Simulation summary

When K2FeIO6 (R-3m) is calculated with DFT-r2SCAN, the ρ_calc is 4.62 g/cm3, the energy relative to competing phases is 50 meV per atom and the cohesive energy is 3.67 eV per atom.
We ran DFT-r2SCAN on ordered Na0.5Li0.5FeS2 (P2_1) and found that its ρ_calc is 2.61 g/cm3 and its cohesive energy is 3.90 eV per atom.
When BaCoO2 (P3_121) is calculated with r2SCAN+U+rVV10, the ρ_calc is 5.71 g/cm3.
When iron dioxide (I-42d) is calculated with r2SCAN+U, the ρ_calc is 3.31 g/cm3 and the energy relative to competing phases is 449 meV per atom.
When KAg2CaTe4 (I4mm) is calculated with DFT-r2SCAN, the ρ_calc is 5.69 g/cm3, the energy relative to competing phases is 27 meV per atom, the cohesive energy is 3.00 eV per atom and the N(EF) is 0.241 per eV per atom.
We ran DFT-r2SCAN on YAgAl3 (I-4m2) and found that its ρ_calc is 4.71 g/cm3, its energy relative to competing phases is 28 meV per atom, its cohesive energy is 3.93 eV per atom and its N(EF) is 0.22 per eV per atom.
When CaCdZn (P-6m2) is calculated with DFT-r2SCAN, the ρ_calc is 5.09 g/cm3 and the N(EF) is 0.565 per eV per atom.
When Zr2Ag (I4/mmm) is calculated with DFT-r2SCAN, the ρ_calc is 7.55 g/cm3, the energy relative to competing phases is -16 meV per atom, the cohesive energy is 4.85 eV per atom and the N(EF) is 0.53 per eV per atom.